[a dielectric-dependent hybrid+SOC] BiScO3/KNbO3 on KNbO3(001) (remark: this method failed a lab check: barrier for electrons): electron barrier from the first layer into the second = -1.225 eV
[DFT-r2SCAN] In-Sn-Bi compound In₄Sn₂Bi [R-3m]: unscreened plasma energy of free electrons = 8.01 eV, least unscreened plasma energy over polarisations = 7.38 eV, lowest plasmon = 11.79 eV, plasmonic quality −ε1/ε2 at 633 nm = 1.7, sunlight absorbed by an opaque piece = 13 %, daylight through a 10 nm film = 13 %
[r²SCAN+U] FeMgGeO₄ [Imma]: largest spin moment within a sphere = 3.47 μB, best other order less best altermagnet = -6.4 meV per magnetic atom
[DFT-r2SCAN] PbTiO₃ (lead titanium oxide) [R-3]: electron mass (in the ab plane) = 1.2 m_e, electron mass (along c) = 0.83 m_e
[r²SCAN+U] ZnCoF5 [P21/c]: hole mass (along b) = 5.8 m_e, hole mass (at 10° from the normal to the bc plane) = 15 m_e, hole mass (at 10° from c) = 50 m_e
[DFT-r2SCAN] ScAgSb₂ (scandium silver antimonide) [P4/nmm]: permittivity at 633 nm (ε1) = 0.43, permittivity at 633 nm (ε2) = 20
[DFT-r2SCAN] Ge₈SnSi [Cm] (remark: doubtful): mean electron effective mass = 0.13 electron masses
[DFT-r2SCAN] DyCo₄B₄ (dysprosium cobalt boride) [P4₂/nmc]: largest spin moment within a sphere without 4f moments = 0.78 μB, best other order less best altermagnet = -32 meV per magnetic atom
[DFT-HSE06] MgZnSn₂As₄ (magnesium zinc tin arsenide) [I-4]: calculated band gap = 0.98 eV
[spin-polarised G0W0 from r²SCAN (with PBEsol+U's spin-orbit coupling added)] Ni₃MnO₆ (nickel manganese oxide) [R3], start: r²SCAN: band gap by G0W0 from r2SCAN with spin-orbit coupling = 1.53 eV, splitting of the conduction edge between the spins by G0W0 from r2SCAN with spin-orbit coupling = 0.16 eV, margin from the conduction edge up to the lowest empty d level by G0W0 from r2SCAN with spin-orbit coupling = 0.00 eV
[r²SCAN+rVV10 with HSE06 band edges] Fd-3m Si(111) with a Fm-3m Li₂S(111) overlayer, fit 2: valence offset (film less substrate) = -1.64 eV, conduction offset (film less substrate) = 1.57 eV
[DFT-r2SCAN] Mn-Fe-Co-Ga compound MnFeCoGa [Pmmm]: interband ε2 (3 eV) = 13, interband ε2 (5 eV) = 8.2